Calculated properties

[r²SCAN] C15 ZrW2: cell volume V (Z = 8) = 444.2 Å³, volume per atom = 18.51 Å³
[GGA-PBEsol] alpha′-Ag3In (space group Pm-3m): unit-cell volume (Z = 1) = 70.95 Å³, volume per atom = 17.74 Å³
[HSE] SrZnSn2O6 (strontium zinc tin oxide) (space group R3): cell volume (hexagonal axes, 30 atoms) = 386.4 Å³
[HSE] InGaAl2BAs5 (space group Cm): cell volume (20 atoms) = 434.7 Å³, volume per atom = 21.74 Å³
[GGA-PBEsol] Pd2Ni2GeSi3 (space group Pm): unit-cell volume = 110.0 Å³, number of formula units Z = 1
[r²SCAN] intermetallic Y3MnNi8 (space group R3m): unit cell volume (hexagonal axes, Z = 3) = 516.6 Å³
[PET-OMat-S (machine-learned potential)] intermetallic NbNi (space group P4/mmm): volume of the unit cell (Z = 1) = 28.73 Å³
[r²SCAN] Y2B5 (yttrium boride) (space group C2/c): cell volume V = 704.5 Å³, number of formula units Z = 8, volume per atom = 12.58 Å³
[r²SCAN] VMnFe4Si2 (space group R-3m): unit cell volume (hexagonal axes, 24 atoms) = 259.4 Å³
[r²SCAN] Mn2Pd4InSb (space group P4/mmm): unit-cell volume = 131.0 Å³, number of atoms in the cell = 8
[EAM (force field)] intermetallic MgAg3 (space group Imm2) (remark: doubtful: it relaxed to a cell whose proportions differ from the given one's by over 8%): unit cell volume (8 atoms) = 145.9 Å³
[GGA-PBEsol] Ti6AlInC2 (titanium aluminum indium carbide) (space group Pmma): unit-cell volume = 290.0 Å³, number of formula units Z = 2, volume per atom = 14.50 Å³
[MACE-MPA-0 (machine-learned potential)] MgLa2HfO6 (magnesium lanthanum hafnium oxide) (space group C2/m): unit cell volume (Z = 2) = 267.5 Å³
[LDA] intermetallic CaMgAg4 (space group F-43m): volume of the unit cell = 458.8 Å³, number of atoms in the cell = 24
[GGA-PBE] Mg3Cd2O5 (space group I4/mmm): unit cell volume = 233.6 Å³, number of formula units Z = 2
[r²SCAN] LiB6C (space group Amm2): volume of the unit cell = 242.9 Å³, number of formula units Z = 4, volume per atom = 7.590 Å³